crystal & symmetry & system & theory & remark & result \\
\hline
rhombohedral In$_{4}$HgP$_{4}$S & R3m & - & r²SCAN+rVV10 & - & E_above_hull 26 meV/atom; crystal binding energy relative to isolated atoms 3.20 eV per atom; density 5.31 g/cm³; formation energy E$_{f}$ calculated with spin–orbit coupling (SOC) -0.342 eV per atom \\
tetragonal Al$_{2}$PtIrLa & P4/nmm & - & r2SCAN meta-GGA & - & resistivity–mean free path product along the worst axis 21.9 ×10⁻¹⁶ Ω m² \\
triclinic C$_{14}$H$_{14}$FNO$_{2}$ & P$\bar{1}$ & - & r²SCAN+rVV10 shifted to the HSE06 gap & - & absorption threshold for vertical transitions at α = 1 μm⁻¹ 5.19 eV; theoretical blueshift of the absorption onset from the bandgap 0.06 eV; absorption threshold for vertical transitions at α = 10 μm⁻¹ 5.28 eV; absorption coefficient at 589 nm from direct transitions 0.00 per μm; ideal PCE at 0.5 μm absorber thickness (direct transitions only) 0.0 % \\
monoclinic AcKRb$_{2}$Cl$_{6}$ & P2$_{1}$/c & - & r²SCAN+rVV10 & - & ⟨q$_{Bader}$⟩(Rb) 0.87 e; ⟨q$_{Bader}$⟩(K) 0.86 e; ⟨q$_{Bader}$⟩(Ac) 2.25 e; ⟨q$_{Bader}$⟩(Cl) -0.81 e \\
Ni8Zn2As & Immm & - & r2SCAN meta-GGA & - & theoretical band-gap energy 0.00 eV \\
orthorhombic TiLa$_{2}$O$_{5}$ & - & Mg$_{\mathrm{La}}$ center, crystallographic site 4c, frac. coords. [0.1, 0.25, 0.22] & r²SCAN with HSE06 band edges & further charges may be stable & ZPL of the conduction-band-to-defect transition (initial charge state 0) 3.96 eV \\
orthorhombic Au$_{6}$Ca$_{2}$Sr & Immm & - & r2SCAN meta-GGA & - & real part of the dielectric function at 633 nm -0.98; absorptive part ε$_{2}$ of the complex permittivity for 633 nm light 14 \\
orthorhombic ScYS$_{3}$ & Pnma & - & r2SCAN meta-GGA & - & m$_{e}$*[001] 0.93 m_0; conduction-band effective mass along b 1.4 m_0; electron effective mass along the a axis 2.4 m_0 \\
MgAgLa4HgSn & Pmmm & - & PET-OMAD-S (machine-learned potential) & doubtful: it relaxed to a cell whose proportions differ from the given one's by over 8% & Hill-averaged shear modulus G$_{H}$ 14.95 GPa; Hill-averaged Young's modulus 40.54 GPa; highest Gamma-point phonon wavenumber of the calculated cell 193.9 cm^-1; Poisson's ratio (Voigt–Reuss–Hill average) 0.356; v$_{L}$ (polycrystal) 3.004 km s⁻¹; transverse sound velocity v$_{t}$ of the polycrystalline aggregate 1.422 km s⁻¹ \\
I$\bar{4}$2d CdSnP$_{2}$ (100)/I$\bar{4}$2d MgGeP$_{2}$ (001) heterointerface & - & - & r²SCAN+rVV10 & not checked against measurements & hole barrier from CdSnP$_{2}$ into MgGeP$_{2}$ 0.26 eV; electron barrier from MgGeP$_{2}$ into CdSnP$_{2}$ -0.59 eV \\
tetragonal AuCu$_{2}$AsS$_{4}$ & I$\bar{4}$2m & - & r2SCAN meta-GGA & - & (V$_{xx}$ − V$_{yy}$)/V$_{zz}$ at the S site 0.14; magnitude of C$_{Q}$(S) 29.7 MHz; S NQR frequency ν$_{NQR}$ (highest line) 14.9 MHz \\
tetragonal Al$_{2}$CoIr$_{2}$HfTi$_{2}$ & P$\bar{4}$m2 & - & r2SCAN meta-GGA & - & theoretical band-gap energy 0.00 eV \\